Computed values

* Au3Ga8Tb3 (Immm): DFT-r2SCAN cell volume (28 atoms) 523.0 Å³
* BaClSbSr (R3m): PET-MAD-S 1.6 (machine-learned potential) cell volume (hexagonal axes, Z = 3) 453.7 Å³, volume per atom 37.81 Å³
* CoGe2NiSr (I-4m2): DFT-r2SCAN conventional cell volume (Z = 2) 178.7 Å³
* rock-salt YS (Fm-3m): PET-OMat-S (machine-learned potential) cell volume V 168.8 Å³, number of formula units Z 4
* CoPdSi (P4/nmm): HSE12s unit cell volume (Z = 2) 73.47 Å³, volume per atom 12.24 Å³
* CCr2Pd3 (P4332): DFT-PBE cell volume (Z = 4) 316.8 Å³
* YAgSSe (P21): optPBE-vdW unit-cell volume 188.9 Å³, number of atoms in the cell 8
* BaPtS6 (P-1): DFT-PBEsol unit cell volume 227.5 Å³, number of formula units Z 1